DFT results

- Y-Zn-Bi compound Y2Zn3Bi4 (space group P63/mmc): DFT-r2SCAN unit cell volume 523.8 Å³, number of atoms in the cell 18
- C18Br6 (space group Fdd2): HSE06+D3(BJ) volume of the unit cell 3708 Å³, number of formula units Z 8, volume per atom 19.31 Å³
- B2 MoW (space group Pm-3m): HSE12s unit cell volume 31.09 Å³, number of formula units Z 1
- Al-W-Co compound Al5WCo4 (space group P4/mmm): HISS unit cell volume 116.8 Å³, number of formula units Z 1, volume per atom 11.68 Å³
- Ga(CO3)F (space group P21/m): r2SCAN+rVV10 volume of the conventional unit cell (Z = 2) 125.3 Å³
- Li3CoMnO5 (lithium cobalt manganese oxide) (space group C2/m): r2SCAN+U volume of the unit cell (40 atoms) 324.4 Å³
- ZrSi6C3Ge4 (space group Imm2): PET-OMAD-S (machine-learned potential) cell volume V (28 atoms) 458.9 Å³
- V3GeN (space group Cmcm): DFT-PBEsol volume of the conventional unit cell 230.6 Å³, number of atoms in the cell 20